Computed values

Tl6TeO12 in R-3, #148, T = 600 K
functional: r²SCAN
lattice thermal conductivity within one 100 nm grain (a): 1.4 W/(m K)
lattice thermal conductivity within one 100 nm grain (b): 1.4 W/(m K)
lattice thermal conductivity within one 100 nm grain (c): 1.3 W/(m K)

Mg2ZnO3 in P-3m1, at 300 K
functional: r²SCAN
lattice thermal conductivity within one 100 nm grain (a): 11 W/(m K)
lattice thermal conductivity within one 100 nm grain (b): 11 W/(m K)
lattice thermal conductivity within one 100 nm grain (c): 4.7 W/(m K)

CuCa2O2F2 in I4/mmm, #139, T = 600 K
functional: r²SCAN
lattice thermal conductivity within one 100 nm grain (a): 3.8 W/(m K)
lattice thermal conductivity within one 100 nm grain (b): 3.8 W/(m K)
lattice thermal conductivity within one 100 nm grain (c): 2.5 W/(m K)

SiPN3 in P2_1, #4, T = 600 K
functional: r²SCAN
lattice thermal conductivity within one 100 nm grain (a): 20 W/(m K)
lattice thermal conductivity within one 100 nm grain (b): 22 W/(m K)
lattice thermal conductivity within one 100 nm grain (c): 22 W/(m K)

MnZr4(PO4)6 in R-3, at 300 K
functional: r2SCAN+U
lattice thermal conductivity within one 100 nm grain (a): 1.5 W/(m K)
lattice thermal conductivity within one 100 nm grain (b): 1.5 W/(m K)
lattice thermal conductivity within one 100 nm grain (c): 1.1 W/(m K)

Sn3In4O12 in P1, #1, T = 600 K
functional: r²SCAN
lattice thermal conductivity within one 100 nm grain (a): 1.8 W/(m K)
lattice thermal conductivity within one 100 nm grain (b): 1.7 W/(m K)
lattice thermal conductivity within one 100 nm grain (c): 1.7 W/(m K)

AlGaZnO4 in Imma, #74, T = 600 K
functional: r²SCAN
lattice thermal conductivity within one 100 nm grain (a): 7.2 W/(m K)
lattice thermal conductivity within one 100 nm grain (b): 6.5 W/(m K)
lattice thermal conductivity within one 100 nm grain (c): 5.9 W/(m K)

Sr2Ba2As2O in I4/mmm, #139, T = 300 K
functional: r2SCAN+rVV10
lattice thermal conductivity within one 100 nm grain (a): 1.5 W/(m K)
lattice thermal conductivity within one 100 nm grain (b): 1.5 W/(m K)
lattice thermal conductivity within one 100 nm grain (c): 0.86 W/(m K)